GW (G0W0 from r2SCAN) run on Nb2O2F3 (C2/c) finished: quasiparticle residue at the top of the valence band = 0.71, CBM quasiparticle weight Z = 0.72
GW (G0W0 from HSE06) run on Cu2HgIn2S5 (Cm) finished: quasiparticle residue at the top of the valence band = 0.73, CBM quasiparticle weight Z = 0.79
GW (G0W0 from r2SCAN) run on Cu2BeGeS4 (I-42m, tetragonal) finished: quasiparticle residue at the top of the valence band = 0.71, CBM quasiparticle weight Z = 0.75
GW (G0W0 from r2SCAN) run on V2Fe3Ge2 (R3m, rhombohedral) finished: quasiparticle residue at the top of the valence band = 0.69, CBM quasiparticle weight Z = 0.69